Simulation summary

Ga₄As₃N (#215), Ga 2p core level, reference: gallium, in space group 64 by r2SCAN meta-GGA → core-electron binding energy (CEBE) measured from the Fermi level 1116.55 eV, core-level binding energy shift 0.15 eV, initial-state contribution to the core-level shift -0.29 eV, BE shift due to core-hole screening 0.44 eV